Calculated properties

Fe2Pd3Pt3 (Fmmm) by EAM (force field) => unit-cell volume (Z = 4) 442.9 Å³, volume per atom 13.84 Å³
Sc2MnAlBi (P2/m) by r2SCAN+rVV10 => unit cell volume (10 atoms) 218.9 Å³
ramsdellite MnO2 (Pnma, No. 62) by r2SCAN+U => cell volume (Z = 4) 119.5 Å³
trigonal Pt8Sb6Te2Cl3 (P-3m1, No. 164) by DFT-r2SCAN => unit-cell volume 499.3 Å³, number of formula units Z 1, volume per atom 26.28 Å³
monoclinic Zn2CdHgTeSe3 (Cm, No. 8) by SevenNet-0+D3(BJ) (machine-learned potential) => unit cell volume 434.4 Å³, number of formula units Z 2
PbSe2 (I4/mcm) by DFT-r2SCAN => cell volume V (12 atoms) 327.3 Å³
rhombohedral Nb3V8Ru (R3m, No. 160) by DFT-r2SCAN => volume of the conventional unit cell (hexagonal axes) 528.1 Å³, number of atoms in the cell 36, volume per atom 14.67 Å³
monoclinic C2H6Zn (P21/c, No. 14) by vdW-DF3-opt2 => unit cell volume 338.0 Å³, number of atoms in the cell 36
hexagonal Ni3Ge2 (P63/mcm, No. 193) by DFT-r2SCAN => unit-cell volume 754.2 Å³, number of formula units Z 12
rhombohedral Hf5W2C6O2 (R-3m, No. 166) by DFT-r2SCAN => unit cell volume (hexagonal axes) 534.6 Å³, number of atoms in the cell 45
rhombohedral Cd2AsI (R-3m, No. 166) by DFT-PBEsol => unit-cell volume (hexagonal axes) 311.9 Å³, number of atoms in the cell 12
monoclinic BaSrLuBiO6 (P21, No. 4) by DFT-HSE06 => cell volume (Z = 2) 299.2 Å³
trigonal Mg4CdTe5 (P3m1, No. 156) by r2SCAN+rVV10 => cell volume 673.4 Å³, number of atoms in the cell 20, volume per atom 33.67 Å³
tetragonal MgGeAs2 (I-42d, No. 122) by DFT-r2SCAN => unit cell volume (16 atoms) 394.2 Å³
TiPdSi (F-43m) by PET-OMAD-S (machine-learned potential) => volume of the conventional unit cell (Z = 4) 196.3 Å³
orthorhombic Cs2HgSe2 (Pbam, No. 55) by BLYP => conventional cell volume (10 atoms) 481.6 Å³, volume per atom 48.16 Å³